| Crystal | Symmetry | Functional | Result |
|---|---|---|---|
| alpha-Nb2C | Pnma | DFT-r2SCAN | plasma energy 2.2 eV; root mean square Fermi speed 0.37 ×10⁶ m/s; states of both spins at Fermi level 0.20 per eV per atom; electron phonon coupling lambda 0.17; transport electron phonon coupling 0.18; phonon energy below which half of the transport coupling lies 24 meV |
| RhBiS | P213 | DFT-HSE06 | calculated least direct gap 1.32 eV |
| CuBa2TeO6 | I4/mmm | r²SCAN+U | density 6.85 g/cm³; energy above competing phases 7 meV/atom |
| cubic PbSe(110)/wurtzite-derived Mg2PN3(100) stack | - | r²SCAN+rVV10 with HSE06 band edges | valence offset (film less substrate) 0.91 eV |